First-principles data

At the r²SCAN and r²SCAN+rVV10 level, Mo1 O8 V2 in Cm shows a largest electrons' part of the Pockels coefficient of 1.55 pm/V.